First-principles data

zirconium vanadium boride ZrVB2 (space group Amm2) / r2SCAN / states at the Fermi level 0.34 per eV per atom
gold antimonide Au3Sb (space group Pnma) / r2SCAN / states at the Fermi level 0.31 per eV per atom
intermetallic ScZr4Pt5Sn5 (space group R3m) / r2SCAN / states at the Fermi level 0.29 per eV per atom
HfVSi (space group P4/nmm) / r2SCAN / states at the Fermi level 0.39 per eV per atom
SrLaRh2In4 (space group Amm2) / r2SCAN / states at the Fermi level 0.42 per eV per atom
Sc6SiAs2S3 (space group C2/m) / r2SCAN / states at the Fermi level 0.29 per eV per atom
lanthanum iridium silicide La2Ir5Si4 (space group Fmmm) / r2SCAN / states at the Fermi level 0.44 per eV per atom
palladium vanadium telluride Pd3VTe4 (space group P-43m) / r2SCAN+rVV10 / states at the Fermi level 0.69 per eV per atom